DFT results

formula, symmetry, functional, remark, mixing energy relative to Ga₂AlTe₃ and In₂AlTe₃ in the C2/m structure [meV/atom]
InGaAlTe3, Cm, PBEsol+D3(BJ), doubtful: it includes the strain energy of another functional's geometry, 7.211